DFT results

Task: estimate the r2SCAN shifted to the HSE06 gap result for Li2BaSrAsP (P3m1).
Answer: static refractive index n(0) 2.72, electronic contribution to the dielectric constant 7.42, index of refraction at 589 nm 3.29, zero-frequency electronic birefringence Δn(0) 0.231, birefringence Δn at 589 nm 0.396 and direct absorption onset at α = 1 μm⁻¹ 1.79 eV

Task: estimate the r2SCAN result for the potassium yttrium niobium chloride K2YNb6Cl18 (R-3).
Answer: conduction-band effective mass 46.00 mₑ